{"formula": "Pt3Zr", "sg": "P63/mmc, hexagonal", "xc": "GGA-PBEsol", "unit-cell volume (Z = 2) [Å³]": 127.8}
{"formula": "NaAg2PS4", "sg": "I-42m", "xc": "GGA-PBEsol", "unit-cell volume [Å³]": 347.2, "number of atoms in the cell": 16}
{"formula": "ordered Sn0.5Ge0.5", "sg": "Pmma, orthorhombic", "xc": "GGA-PBEsol", "unit-cell volume [Å³]": 114.4, "number of atoms in the cell": 4}
{"formula": "SnGeBi2Te5", "sg": "R3m, rhombohedral", "xc": "rev-vdW-DF2", "unit-cell volume (hexagonal axes) [Å³]": 892.7, "number of formula units Z": 3}
{"formula": "MnThSiC", "sg": "P4/nmm, tetragonal", "xc": "r2SCAN meta-GGA", "unit-cell volume [Å³]": 132.0, "number of atoms in the cell": 8}
{"formula": "MgCu4Sn", "sg": "F-43m", "xc": "GGA-PBE", "unit-cell volume (24 atoms) [Å³]": 356.0}
{"formula": "NbTaAl2O8", "sg": "P2, monoclinic", "xc": "r2SCAN meta-GGA", "unit-cell volume (12 atoms) [Å³]": 120.5, "volume per atom [Å³]": 10.04}
{"formula": "TiMo5Nb6", "sg": "Immm, orthorhombic", "xc": "GGA-PBEsol", "unit-cell volume [Å³]": 391.9, "number of formula units Z": 2, "volume per atom [Å³]": 16.33}
{"formula": "ZrHfS2TeSe", "sg": "Pm, monoclinic", "xc": "PBE+D3(BJ)", "unit-cell volume (12 atoms) [Å³]": 295.5, "volume per atom [Å³]": 24.63}
{"formula": "AlZnLiSb2", "sg": "P-4m2, tetragonal", "xc": "HSE06 hybrid DFT", "unit-cell volume (Z = 1) [Å³]": 122.2}
{"formula": "Pt3Pd3Nb2", "sg": "C222, orthorhombic", "xc": "HISS", "unit-cell volume [Å³]": 243.0, "number of formula units Z": 2}
{"formula": "TlK2RbBr4", "sg": "P2/m, monoclinic", "xc": "r2SCAN meta-GGA", "unit-cell volume (8 atoms) [Å³]": 301.6}
{"formula": "pyrophanite (TiMnO3)", "sg": "R-3, rhombohedral", "xc": "r2SCAN+U+rVV10", "unit-cell volume (hexagonal axes) [Å³]": 324.6, "number of atoms in the cell": 30, "volume per atom [Å³]": 10.82}
{"formula": "MnMgF4", "sg": "C2/c, monoclinic", "xc": "PET-OMat-S (machine-learned potential)", "unit-cell volume [Å³]": 288.1, "number of formula units Z": 4}
{"formula": "TiNb2HfC4", "sg": "P2/m, monoclinic", "xc": "r2SCAN meta-GGA", "unit-cell volume (8 atoms) [Å³]": 90.29}
{"formula": "GaAs", "xc": "WC", "unit-cell volume (Z = 4) [Å³]": 184.3, "volume per atom [Å³]": 23.03}
{"formula": "Zr8SeS3", "sg": "Imm2, orthorhombic", "xc": "GGA-PBEsol", "unit-cell volume [Å³]": 482.1, "number of formula units Z": 2, "volume per atom [Å³]": 20.09}
{"formula": "Na3AsS4", "sg": "Pmn21, orthorhombic", "xc": "r2SCAN meta-GGA", "unit-cell volume [Å³]": 382.2, "number of formula units Z": 2}
{"formula": "TiCaO2S", "sg": "P3m1, trigonal", "xc": "GGA-PBE", "unit-cell volume (5 atoms) [Å³]": 71.15}
{"formula": "TcSe2O6", "sg": "Pa-3, cubic", "xc": "r2SCAN meta-GGA", "unit-cell volume (36 atoms) [Å³]": 532.1}
{"formula": "LiNaCs2Te2", "sg": "Ibam, orthorhombic", "xc": "r2SCAN+rVV10", "unit-cell volume (24 atoms) [Å³]": 888.2}
{"formula": "La2SrS2H4", "sg": "I4/mmm, tetragonal", "xc": "SOGGA", "unit-cell volume [Å³]": 300.2, "number of atoms in the cell": 18}
{"formula": "LaBi2Te4I", "sg": "R3m", "xc": "optB86b-vdW", "unit-cell volume (hexagonal axes, Z = 3) [Å³]": 896.4}
{"formula": "AlSc2Y2N5", "sg": "R3m, rhombohedral", "xc": "PET-OMAD-S (machine-learned potential)", "unit-cell volume (hexagonal axes) [Å³]": 354.1, "number of atoms in the cell": 30}